Computed values

Zr6RuZn5 in Cmmm by DFT (r2SCAN) => Fermi-level DOS projected onto Zr 4d orbitals (per eV per Zr atom) 0.33, Fermi-level DOS projected onto Ru 4d orbitals (per eV per Ru atom) 0.23, Fermi-level DOS projected onto Zn 3d orbitals (per eV per Zn atom) 0.004
W2Ga3Al4 in C2/m, monoclinic by DFT (r2SCAN) => Fermi-level DOS projected onto W 5d orbitals (per eV per W atom) 0.45, Fermi-level DOS projected onto Ga 4s orbitals (per eV per Ga atom) 0.054, Fermi-level DOS projected onto Ga 4p orbitals (per eV per Ga atom) 0.15, Fermi-level DOS projected onto Al 3p orbitals (per eV per Al atom) 0.091
Co5RhPt2 in I4mm, tetragonal by DFT (r2SCAN) => Fermi-level DOS projected onto Co 3d orbitals (per eV per Co atom) 0.57, Fermi-level DOS projected onto Rh 4d orbitals (per eV per Rh atom) 0.30, Fermi-level DOS projected onto Pt 5d orbitals (per eV per Pt atom) 0.21
VWAs4 in Cm, monoclinic by DFT (r2SCAN) => Fermi-level DOS projected onto V 3d orbitals (per eV per V atom) 0.76, Fermi-level DOS projected onto W 5d orbitals (per eV per W atom) 0.40, Fermi-level DOS projected onto As 4s orbitals (per eV per As atom) 0.014, Fermi-level DOS projected onto As 4p orbitals (per eV per As atom) 0.088
NbRh5Ga4 in P4/mmm, tetragonal by DFT (r2SCAN) => Fermi-level DOS projected onto Nb 4d orbitals (per eV per Nb atom) 0.85, Fermi-level DOS projected onto Rh 4d orbitals (per eV per Rh atom) 0.34, Fermi-level DOS projected onto Ga 4s orbitals (per eV per Ga atom) 0.032, Fermi-level DOS projected onto Ga 4p orbitals (per eV per Ga atom) 0.085
La2Au3ZnSn4 in P-4m2, tetragonal by DFT (r2SCAN) => Fermi-level DOS projected onto La 5d orbitals (per eV per La atom) 0.42, Fermi-level DOS projected onto La 4f orbitals (per eV per La atom) 0.086, Fermi-level DOS projected onto Au 5d orbitals (per eV per Au atom) 0.076, Fermi-level DOS projected onto Zn 3d orbitals (per eV per Zn atom) 0.006, Fermi-level DOS projected onto Sn 5s orbitals (per eV per Sn atom) 0.051, Fermi-level DOS projected onto Sn 5p orbitals (per eV per Sn atom) 0.26
V4CoRh4 in I4/mmm, tetragonal by DFT (r2SCAN) => Fermi-level DOS projected onto V 3d orbitals (per eV per V atom) 1.19, Fermi-level DOS projected onto Co 3d orbitals (per eV per Co atom) 0.61, Fermi-level DOS projected onto Rh 4d orbitals (per eV per Rh atom) 0.53
RuIr5B4 in C2/m, monoclinic by DFT (r2SCAN) => Fermi-level DOS projected onto Ru 4d orbitals (per eV per Ru atom) 0.42, Fermi-level DOS projected onto Ir 5d orbitals (per eV per Ir atom) 0.40, Fermi-level DOS projected onto B 2p orbitals (per eV per B atom) 0.067
CaZnSi in P63/mmc by DFT (r2SCAN) => Fermi-level DOS projected onto Ca 3d orbitals (per eV per Ca atom) 0.32, Fermi-level DOS projected onto Zn 3d orbitals (per eV per Zn atom) 0.010, Fermi-level DOS projected onto Si 3p orbitals (per eV per Si atom) 0.21
HfCuGe in I4/mmm, tetragonal by DFT (r2SCAN) => Fermi-level DOS projected onto Hf 5d orbitals (per eV per Hf atom) 0.44, Fermi-level DOS projected onto Cu 3d orbitals (per eV per Cu atom) 0.082, Fermi-level DOS projected onto Ge 4s orbitals (per eV per Ge atom) 0.011, Fermi-level DOS projected onto Ge 4p orbitals (per eV per Ge atom) 0.11
La5Al2As in I4/mcm, tetragonal by DFT (r2SCAN) => Fermi-level DOS projected onto La 5d orbitals (per eV per La atom) 1.04, Fermi-level DOS projected onto La 4f orbitals (per eV per La atom) 0.11, Fermi-level DOS projected onto Al 3p orbitals (per eV per Al atom) 0.33, Fermi-level DOS projected onto As 4s orbitals (per eV per As atom) 0.008, Fermi-level DOS projected onto As 4p orbitals (per eV per As atom) 0.092
Nb4MoS10 in R3m by r2SCAN+rVV10 => Fermi-level DOS projected onto Nb 4d orbitals (per eV per Nb atom) 1.21, Fermi-level DOS projected onto Mo 4d orbitals (per eV per Mo atom) 0.11, Fermi-level DOS projected onto S 3p orbitals (per eV per S atom) 0.13
La4AuIn3 in P4/mmm, tetragonal by DFT (r2SCAN) => Fermi-level DOS projected onto La 5d orbitals (per eV per La atom) 1.06, Fermi-level DOS projected onto La 4f orbitals (per eV per La atom) 0.11, Fermi-level DOS projected onto Au 5d orbitals (per eV per Au atom) 0.14, Fermi-level DOS projected onto In 5s orbitals (per eV per In atom) 0.039, Fermi-level DOS projected onto In 5p orbitals (per eV per In atom) 0.40
ordered Sn0.5Ge0.5S in Pmm2, orthorhombic by DFT (r2SCAN) => Fermi-level DOS projected onto Sn 5s orbitals (per eV per Sn atom) 0.017, Fermi-level DOS projected onto Sn 5p orbitals (per eV per Sn atom) 0.021, Fermi-level DOS projected onto Ge 4s orbitals (per eV per Ge atom) 0.001, Fermi-level DOS projected onto Ge 4p orbitals (per eV per Ge atom) 0.014, Fermi-level DOS projected onto S 3p orbitals (per eV per S atom) 0.013
AgIn3Sn2S8 in R3m, rhombohedral by DFT (r2SCAN) => Fermi-level DOS projected onto Ag 4d orbitals (per eV per Ag atom) 0.005, Fermi-level DOS projected onto In 5s orbitals (per eV per In atom) 0.003, Fermi-level DOS projected onto In 5p orbitals (per eV per In atom) 0.002, Fermi-level DOS projected onto Sn 5s orbitals (per eV per Sn atom) 0.094, Fermi-level DOS projected onto Sn 5p orbitals (per eV per Sn atom) 0.026, Fermi-level DOS projected onto S 3p orbitals (per eV per S atom) 0.050
Mg3Ga9Al2 in Immm by DFT (r2SCAN) => Fermi-level DOS projected onto Ga 4s orbitals (per eV per Ga atom) 0.092, Fermi-level DOS projected onto Ga 4p orbitals (per eV per Ga atom) 0.26, Fermi-level DOS projected onto Al 3p orbitals (per eV per Al atom) 0.17
Nb8Al in Fmmm, orthorhombic by DFT (r2SCAN) => Fermi-level DOS projected onto Nb 4d orbitals (per eV per Nb atom) 0.90, Fermi-level DOS projected onto Al 3p orbitals (per eV per Al atom) 0.28
YNi2Ga3 in P6/mmm, hexagonal by DFT (r2SCAN) => Fermi-level DOS projected onto Y 4d orbitals (per eV per Y atom) 0.56, Fermi-level DOS projected onto Ni 3d orbitals (per eV per Ni atom) 0.40, Fermi-level DOS projected onto Ga 4s orbitals (per eV per Ga atom) 0.050, Fermi-level DOS projected onto Ga 4p orbitals (per eV per Ga atom) 0.20
Sc6CSe5 in C2/m, monoclinic by DFT (r2SCAN) => Fermi-level DOS projected onto Sc 3d orbitals (per eV per Sc atom) 1.02, Fermi-level DOS projected onto C 2p orbitals (per eV per C atom) 0.029, Fermi-level DOS projected onto Se 4p orbitals (per eV per Se atom) 0.052
CeSi in Pnma, orthorhombic by DFT (r2SCAN) => Fermi-level DOS projected onto Ce 5d orbitals (per eV per Ce atom) 0.91, Fermi-level DOS projected onto Ce 4f orbitals (per eV per Ce atom) 1.01, Fermi-level DOS projected onto Si 3p orbitals (per eV per Si atom) 0.22
La4CSe3 in P2/c, monoclinic by r2SCAN+rVV10 => Fermi-level DOS projected onto La 5d orbitals (per eV per La atom) 0.63, Fermi-level DOS projected onto La 4f orbitals (per eV per La atom) 0.094, Fermi-level DOS projected onto C 2p orbitals (per eV per C atom) 0.096, Fermi-level DOS projected onto Se 4p orbitals (per eV per Se atom) 0.057
Ba8Pd2Pt in C2/m by DFT (r2SCAN) => Fermi-level DOS projected onto Ba 5d orbitals (per eV per Ba atom) 0.72, Fermi-level DOS projected onto Pd 4d orbitals (per eV per Pd atom) 0.058, Fermi-level DOS projected onto Pt 5d orbitals (per eV per Pt atom) 0.041
Sr2PtZn4Ge3 in P-4m2 by DFT (r2SCAN) => Fermi-level DOS projected onto Sr 4d orbitals (per eV per Sr atom) 0.48, Fermi-level DOS projected onto Pt 5d orbitals (per eV per Pt atom) 0.23, Fermi-level DOS projected onto Zn 3d orbitals (per eV per Zn atom) 0.014, Fermi-level DOS projected onto Ge 4s orbitals (per eV per Ge atom) 0.021, Fermi-level DOS projected onto Ge 4p orbitals (per eV per Ge atom) 0.39
FeNi5Ir2 in Pbam by DFT (r2SCAN) => Fermi-level DOS projected onto Fe 3d orbitals (per eV per Fe atom) 0.40, Fermi-level DOS projected onto Ni 3d orbitals (per eV per Ni atom) 0.87, Fermi-level DOS projected onto Ir 5d orbitals (per eV per Ir atom) 0.94